Calculated properties

Compound	Space group	Functional	Result
calcium fluorosilicate	Fm-3m	DFT (r2SCAN)	electronic dielectric constant 1.78; lowest zone-center optical phonon frequency -34 1/cm; highest zone-centre vibrational frequency including the LO shift 836 1/cm
SnCl2F2	I4/mmm	rev-vdW-DF2	average volume per atom 24.3 Å^3/atom